Calculated properties

NbRh intermetallic [Cmmm]
functional: DFT (PBEsol)
conventional cell volume: 123.1 Å³
number of atoms in the cell: 8

Co5Ni3Ge5Si3 [Pm]
functional: DFT (PBE)
cell volume (16 atoms): 205.7 Å³

MoTaSe4 [P-6m2]
functional: HSE06+D3(BJ)
volume of the unit cell: 118.2 Å³
number of formula units Z: 1

In₅N₂P₂As [R3m]
functional: r²SCAN+SOC
unit cell volume (hexagonal axes): 655.6 Å³
number of atoms in the cell: 30

potassium barium bismuth oxide (KBa₂Bi₃O₉) [P3̄m1]
functional: DFT (r2SCAN)
unit-cell volume (15 atoms): 239.7 Å³

AgCuCdGeS₄ [I4̄]
functional: hybrid DFT (HSE06)
volume of the conventional unit cell: 345.4 Å³
number of atoms in the cell: 16

Th6IrZn2 [I4/m]
functional: DFT (PBE)
cell volume (36 atoms): 960.1 Å³
volume per atom: 26.67 Å³

La2Cu2In [P4/mbm]
functional: DFT (r2SCAN)
unit cell volume: 242.8 Å³
number of formula units Z: 2
volume per atom: 24.28 Å³